compound & space group & case & method & remark & net spin moment [μ_B/atom] \\
\hline
Al$_8$Sc$_7$NaRb$_2$F$_{48}$ & R-3m, No. 166 & - & r2SCAN & - & 0.0 \\
Ni-Pt-Co compound NiPt$_5$Co$_2$ & I4/mmm, No. 139 & - & vdW-DF-cx & - & 0.8 \\
barium chromium oxide BaCr$_2$O$_5$ & Pmmn, No. 59 & +4.5% uniaxial strain along [001] & AK13 & - & 0.0 \\
indium ruthenium oxide InRuO$_4$ & I4$_1$md, No. 109 & - & r2SCAN & - & 0.0 \\
PbNp2Br8 & C2/m & - & r²SCAN+rVV10 & - & 0.7 \\
Fe2GeO4 & Fd-3m & - & rVV10 & - & 1.1 \\
Ca3Y4O9 & R32 & - & r²SCAN+rVV10 & - & 0.0 \\
LaAg2Cd8Tl & I41/amd & - & r2SCAN & - & 0.0 \\
Cr2Pt3 & I4/mmm & - & PBEsol & doubtful & 0.1 \\
Hf3Co2Zn & P4/mmm & - & r2SCAN & - & 0.0 \\
Y6FeBi2 & P-62m & - & r2SCAN & - & 0.0 \\
terbium vanadium boride TbVB$_4$ & Pbam, No. 55 & - & r2SCAN & 4f moments left out & 0.0 \\
rubidium potassium oxide Rb$_6$KO$_4$ & P6$_3$mc, No. 186 & - & r²SCAN+rVV10 & - & 0.1 \\
MnSe$_2$O$_6$ & P2$_1$/c, No. 14 & - & r²SCAN+U & - & 0.3 \\
ZrPt5Co2 & I4/mmm & spins alternating (110) planes & PBEsol & - & 0.0 \\
Ca-La-Zn compound CaLaZn$_{10}$ & P6/mmm, No. 191 & - & r2SCAN & - & 0.0 \\
Cr-Fe-Al compound CrFe$_5$Al$_6$ & Cmmm, No. 65 & - & r2SCAN & - & 0.0 \\
BeAlBO4 & Cmcm & - & r2SCAN & - & 0.0 \\
Th2CH2 & P-3m1 & - & r2SCAN & - & 0.0 \\
Zr-Mn-Zn compound ZrMn$_2$Zn$_3$ & P4/mmm, No. 123 & - & r2SCAN & not the ground state & 1.2 \\
CdBeGe$_2$P$_4$ & I-42m, No. 121 & - & HSE06 & - & 0.0 \\
sodium tungsten bromide NaWBr$_6$ & C2/c, No. 15 & - & r²SCAN+U+rVV10 & - & 0.0 \\
Hf2FeCoPt2Al2 & P-4m2 & - & r2SCAN & - & 0.2 \\
L12 Ni$_3$Ge & - & - & r2SCAN & - & 0.0 \\